Simulation summary

Compound, Space group, Theory, Result
Mg2La2CuAgP4, Cm, DFT-PBEsol, unit-cell volume 413.2 Å³; number of atoms in the cell 20
Sn2InSb3, "Cmcm, #63", PET-OMat-S (machine-learned potential), unit-cell volume (24 atoms) 702.2 Å³; volume per atom 29.26 Å³
AlGa2NAs2, "P3m1, #156", WC, unit-cell volume 112.4 Å³; number of formula units Z 1; volume per atom 18.74 Å³
YInS3, Pnma, r2SCAN+SOC, unit-cell volume 442.4 Å³; number of formula units Z 4
CuBC4N4, P-43m, DFT-HSE06, unit-cell volume 161.1 Å³; number of atoms in the cell 10; volume per atom 16.11 Å³
Sc3AsTe2, "R-3m, #166", DFT-r2SCAN, unit-cell volume (hexagonal axes) 427.3 Å³; number of atoms in the cell 18; volume per atom 23.74 Å³
TaTlSrBaO6, "F-43m, #216", BEEF-vdW, unit-cell volume (40 atoms) 610.9 Å³
ZnHg4S3Se2, "R3m, #160", DFT-PBEsol, unit-cell volume (hexagonal axes) 761.6 Å³; number of formula units Z 3
ZnKN, "P63/mmc, #194", r2SCAN+rVV10, unit-cell volume 96.96 Å³; number of atoms in the cell 6
HfNi6Sb, P4/mmm, r2SCAN+SOC, unit-cell volume 100.5 Å³; number of atoms in the cell 8
Al3Ni2Ce, "P6/mmm, #191", BEEF-vdW, unit-cell volume (Z = 1) 98.82 Å³; volume per atom 16.47 Å³
Sr3In3Si2TaO14, "P321, #150", SevenNet-l3i5+D3(BJ) (machine-learned potential), unit-cell volume 336.3 Å³; number of atoms in the cell 23
Cu5Pt, "C2/m, #12", DFT-PBE, unit-cell volume (Z = 2) 152.2 Å³
K2HgSiTe4, I-42m, DFT-HSE06, unit-cell volume (16 atoms) 543.8 Å³
Sn3La5, "P63/mcm, #193", DFT-PBEsol, unit-cell volume (Z = 2) 524.9 Å³
Ca2BaS3, "Immm, #71", DFT-r2SCAN, unit-cell volume 318.8 Å³; number of atoms in the cell 12
PbAs2CSe5, "P3m1, #156", rev-vdW-DF2, unit-cell volume 197.5 Å³; number of formula units Z 1
chalcopyrite magnesium silicon diphosphide, "I-42d, #122", DFT-HSE06, unit-cell volume (16 atoms) 333.0 Å³; volume per atom 20.81 Å³
PtAu3, C2/m, optB88-vdW, unit-cell volume 139.5 Å³; number of atoms in the cell 8; volume per atom 17.43 Å³
Be4CdTe5, "I-4m2, #119", r2SCAN+rVV10, unit-cell volume (20 atoms) 491.4 Å³
Al4Pt2RhRu, "P4mm, #99", DFT-PBEsol, unit-cell volume (8 atoms) 109.5 Å³
U2LaCs3O9, "P-3m1, #164", DFT-r2SCAN, unit-cell volume (15 atoms) 265.9 Å³
Hg2Sc6N3S2, P-3m1, DFT-r2SCAN, unit-cell volume (Z = 1) 204.2 Å³
NiBaBr6, "R-3m, #166", DFT-r2SCAN, "unit-cell volume (hexagonal axes, 24 atoms) 705.1 Å³; volume per atom 29.38 Å³"